r²SCAN gives orthorhombic Ge3 Mo12 Pt1 (No. 47) an average Mo Bader charge of 0.28 e, an average Pt Bader charge of -1.42 e and an average Ge Bader charge of -0.63 e.
r²SCAN predicts that tetragonal Co1 Fe1 Ti2 (No. 123) has an average Ti Bader charge of 1.28 e, an average Fe Bader charge of -1.27 e and an average Co Bader charge of -1.29 e.
r²SCAN+rVV10 gives monoclinic Nb1 Ni2 Se3 (No. 11) an average Ni Bader charge of 0.12 e, an average Nb Bader charge of 1.51 e and an average Se Bader charge of -0.58 e.
r²SCAN predicts that orthorhombic Ca3 Ga2 (No. 71) has an average Ca Bader charge of 1.26 e and an average Ga Bader charge of -1.89 e.
r²SCAN gives Mg8Sn3Ge (Pm-3m) an average Mg Bader charge of 1.53 e, an average Sn Bader charge of -3.05 e and an average Ge Bader charge of -3.05 e.
r²SCAN predicts that monoclinic La3 Rh4 Si2 (No. 12) has an average La Bader charge of 1.48 e, an average Rh Bader charge of -1.23 e and an average Si Bader charge of 0.25 e.
r²SCAN+U predicts that rhombohedral F6 K4 Mn1 (No. 167) has an average K Bader charge of 0.88 e, an average Mn Bader charge of 1.60 e and an average F Bader charge of -0.86 e.
r²SCAN+U gives NaUVO5 (C2/c) an average Na Bader charge of 0.91 e, an average U Bader charge of 2.86 e, an average V Bader charge of 2.15 e and an average O Bader charge of -1.18 e.